Computed values

r2SCAN predicts that NbW2Mo3 [Cmmm] has a unit-cell volume (Z = 2) of 192.7 Å³.